Calculated properties

With r2SCAN with HSE06 band edges, we obtain for Sr-site La (La$_\text{Sr}$) in SrSnTeO$_{6}$ (space group P312) (at the chemical potential limit most favorable to the defect) (remark: further charges may be stable) a formation energy with Fermi level at valence band top (charge +1) of -2.85 eV. With r2SCAN+rVV10 with HSE06 band edges, we obtain for a native Se interstitial (Se$_\text{i}$) in 1T-HfSe$_{2}$ (at the chemical potential limit most favorable to the defect) a formation energy with Fermi level at valence band top (charge +2) of 1.87 eV, a formation energy with Fermi level at valence band top (charge +1) of 1.97 eV and a formation energy with Fermi level at valence band top (charge 0) of 1.84 eV. With r2SCAN with HSE06 band edges, we obtain for a Cu vacancy (V$_\text{Cu}$) in SrCuScS$_{3}$ (space group Cmcm) (at the chemical potential limit most favorable to the defect) a formation energy with Fermi level at valence band top (charge +1) of 1.01 eV, a formation energy with Fermi level at valence band top (charge 0) of 0.82 eV and a formation energy with Fermi level at valence band top (charge -1) of 0.85 eV. Calculations on thulium at the copper position in monoclinic ordered CuGaTe₀.₅S₁.₅ (space group #5) (in the growth regime where the defect forms most readily) with r2SCAN with HSE06 band edges (remark: further charges may be stable) yield a formation energy with Fermi level at valence band top (charge +2) of 0.64 eV, a formation energy with Fermi level at valence band top (charge +1) of 1.69 eV and a formation energy with Fermi level at valence band top (charge 0) of 2.74 eV.